DFT results

| compound | symmetry | theory | remark | result |
|---|---|---|---|---|
| NaPt3O6 | Cmmm | PBEsol | - | conventional cell volume 229.6 Å³; number of formula units Z 2; volume per atom 11.48 Å³ |
| Ti2Cr3Mo | R-3m | HSEsol | - | volume of the unit cell (hexagonal axes, 18 atoms) 244.2 Å³ |
| SrLa7Ni4Se8S8 | Cm | PBEsol | - | volume of the unit cell 1197 Å³; number of atoms in the cell 56 |
| CsRb2Mg3H9 | R3m | PET-OMAD-S+D3(BJ) (machine-learned potential) | - | cell volume V (hexagonal axes, 45 atoms) 645.4 Å³ |
| PtPdSb4 | Fd-3m | r2SCAN | - | unit cell volume 2293 Å³; number of formula units Z 16 |
| Cs2UBr2F4 | Immm | r2SCAN+U | - | unit cell volume 538.0 Å³; number of formula units Z 2; volume per atom 29.89 Å³ |
| Ca5ZnO6 | P-6m2 | rigid-ion Morse (force field) | - | cell volume 191.7 Å³; number of atoms in the cell 12 |
| MgHg4Zn2Te7 | Imm2 | r2SCAN | - | unit-cell volume 929.1 Å³; number of atoms in the cell 28 |
| C5H8NO3PTe | P21/c | HSE06+D3 | - | unit cell volume (Z = 4) 886.5 Å³ |
| Au3Sn | Cmcm | PET-OMat-S (machine-learned potential) | doubtful: it relaxed to a cell whose proportions differ from the given one's by over 8% | cell volume V (Z = 4) 331.3 Å³; volume per atom 20.71 Å³ |
| IBr3Cl2 | C2/c | rev-vdW-DF2 | - | volume of the unit cell (24 atoms) 839.0 Å³; volume per atom 34.96 Å³ |
| Pt5Mg | P4/mmm | OFR2 | - | conventional cell volume (6 atoms) 90.80 Å³ |
| La2NbAsO8 | I-4m2 | MACE-MPA-0 (machine-learned potential) | - | unit cell volume (Z = 2) 389.2 Å³ |
| TiV2Cr | Immm | r2SCAN | - | volume of the conventional unit cell 108.8 Å³; number of formula units Z 2 |
| Zn2O | P21 | r2SCAN | - | unit-cell volume 1015 Å³; number of formula units Z 26 |
| Sc5As4Se | Immm | MACE-MPA-0 (machine-learned potential) | - | volume of the unit cell (20 atoms) 412.4 Å³ |
| CaPd2Sn | P4/mmm | vdW-DF3-opt2 | - | unit-cell volume 76.26 Å³; number of atoms in the cell 4 |
| Eu2PtCuAl4 | Pm | PBEsol | - | unit-cell volume 156.8 Å³; number of atoms in the cell 8 |
| Sr3Sc4Zn10 | P-6m2 | PBEsol | - | conventional cell volume (Z = 1) 384.2 Å³ |
| GeBiSbSe4 | I-4m2 | PBE | - | cell volume V (Z = 2) 391.4 Å³ |
| ordered GeTe0.5Se0.5 | P4/mmm | SCAN+rVV10 | - | unit cell volume 95.70 Å³; number of atoms in the cell 4 |
| HfWCN | P3m1 | PBEsol | - | unit-cell volume (Z = 1) 44.03 Å³; volume per atom 11.01 Å³ |
| willemite-II Si3N4 | I-43d | PBEsol | - | unit cell volume (Z = 4) 269.2 Å³ |
| Ca3V2O7 | Cmc21 | HSE06 | - | cell volume 552.0 Å³; number of atoms in the cell 48 |